Simulation summary

## intermetallic Zr2V3Co (Amm2)
r²SCAN results
mean Zr Bader volume: 15.5 Å3
mean V Bader volume: 15.6 Å3
mean Co Bader volume: 17.2 Å3

## barium scandium vanadium oxide (BaScV2O8) (P-3m1)
r²SCAN results
mean Ba Bader volume: 24.7 Å3
mean Sc Bader volume: 8.4 Å3
mean V Bader volume: 7.7 Å3
mean O Bader volume: 17.8 Å3

## copper arsenide (Cu4As) (I4/m)
r²SCAN results
mean Cu Bader volume: 11.5 Å3
mean As Bader volume: 16.6 Å3

## molybdenum manganese boride (MoMnB3) (Cmcm)
r²SCAN results
mean Mo Bader volume: 11.2 Å3
mean Mn Bader volume: 9.1 Å3
mean B Bader volume: 7.5 Å3

## CdGa2I2Br2 (C2/m)
r²SCAN+rVV10 results
mean Cd Bader volume: 18.1 Å3
mean Ga Bader volume: 23.7 Å3
mean I Bader volume: 44.4 Å3
mean Br Bader volume: 34.5 Å3

## calcium nickel germanide (CaNiGe) (C2/m)
r²SCAN results
mean Ca Bader volume: 14.6 Å3
mean Ni Bader volume: 18.1 Å3
mean Ge Bader volume: 27.0 Å3

## potassium silver chloride (KAg5Cl6) (C2/m)
r²SCAN results
mean K Bader volume: 19.1 Å3
mean Ag Bader volume: 20.0 Å3
mean Cl Bader volume: 25.4 Å3

## hafnium rhodium arsenide (HfRh7As2) (I4/mmm)
r²SCAN results
mean Hf Bader volume: 11.8 Å3
mean Rh Bader volume: 16.4 Å3
mean As Bader volume: 13.2 Å3

## LaAg6Zn2 (P4/mmm)
r²SCAN results
mean La Bader volume: 23.6 Å3
mean Ag Bader volume: 19.1 Å3
mean Zn Bader volume: 17.4 Å3

## intermetallic TaNb3V (C2/m)
r²SCAN results
mean Ta Bader volume: 18.8 Å3
mean Nb Bader volume: 18.0 Å3
mean V Bader volume: 14.1 Å3

## RbAtBr2 (R-3m)
r²SCAN+rVV10 results
mean Rb Bader volume: 29.0 Å3
mean At Bader volume: 53.9 Å3
mean Br Bader volume: 42.1 Å3

## Y3MgRuIr2Zn2 (Amm2)
r²SCAN results
mean Y Bader volume: 15.0 Å3
mean Mg Bader volume: 6.6 Å3
mean Ru Bader volume: 27.7 Å3
mean Ir Bader volume: 30.6 Å3
mean Zn Bader volume: 16.6 Å3

## cesium tantalum phosphide (Cs6TaP4) (P63mc)
r²SCAN+rVV10 results
mean Cs Bader volume: 40.0 Å3
mean Ta Bader volume: 16.7 Å3
mean P Bader volume: 41.1 Å3

## Cu2CdSiTe2S2 (C2)
r²SCAN results
mean Cu Bader volume: 15.5 Å3
mean Cd Bader volume: 21.5 Å3
mean Si Bader volume: 11.4 Å3
mean Te Bader volume: 35.0 Å3
mean S Bader volume: 25.9 Å3

## C14H28Eu2N4O24 (P-1)
r²SCAN+rVV10 results
mean N Bader volume: 13.1 Å3
mean H Bader volume: 2.4 Å3
mean Eu Bader volume: 14.3 Å3
mean C Bader volume: 7.3 Å3
mean O Bader volume: 17.3 Å3

## Tl2AgICl4 (P2/m)
r²SCAN+rVV10 results
mean Tl Bader volume: 29.0 Å3
mean Ag Bader volume: 23.2 Å3
mean I Bader volume: 33.8 Å3
mean Cl Bader volume: 26.9 Å3